{"formula": "Cu2HgO4", "sg": "C2/m", "case": "gap: HSE06, wavelength: 207, period: 83, width: 25, height: 125", "xc": "Meep, on r²SCAN with the gap of HSE06", "WGP extinction ratio at 207 nm [dB]": 18.5, "wire-grid polarizer transmittance at 207 nm [%]": 47}